First-principles data

At the r2SCAN+U, at the ground state's structure level, Na3GdI6 in C2 shows a Ce(III) 5d level depth below E<sub>C</sub> (est.) of 0.63 eV.